{"formula": "Mg8NiIn2", "sg": "Immm, No. 71", "xc": "DFT-r2SCAN", "remark": "metallic, and in good metals electrons carry most of the heat", "bulk over shear modulus": 1.85, "longitudinal sound speed [km/s]": 4.84, "transverse sound speed [km/s]": 2.71, "mean sound speed [km/s]": 3.02, "Debye temperature [K]": 326, "minimum lattice thermal conductivity [W/(m K)]": 0.75}
{"formula": "FeGe4P4", "sg": "P1, No. 1", "xc": "DFT-r2SCAN", "bulk over shear modulus": 1.21, "longitudinal sound speed [km/s]": 6.59, "transverse sound speed [km/s]": 4.13, "mean sound speed [km/s]": 4.55, "Debye temperature [K]": 523, "minimum lattice thermal conductivity [W/(m K)]": 1.2}
{"formula": "C14H12B2O4", "sg": "P2_1/c, No. 14", "xc": "r2SCAN+rVV10", "bulk over shear modulus": 1.71, "longitudinal sound speed [km/s]": 5.41, "transverse sound speed [km/s]": 3.10, "mean sound speed [km/s]": 3.44, "Debye temperature [K]": 484, "minimum lattice thermal conductivity [W/(m K)]": 1.4}
{"formula": "La2Pd3AuP4", "sg": "P-4m2", "xc": "DFT-r2SCAN", "remark": "metallic, and in good metals electrons carry most of the heat", "bulk over shear modulus": 2.80, "longitudinal sound speed [km/s]": 4.73, "transverse sound speed [km/s]": 2.32, "mean sound speed [km/s]": 2.61, "Debye temperature [K]": 294, "minimum lattice thermal conductivity [W/(m K)]": 0.75}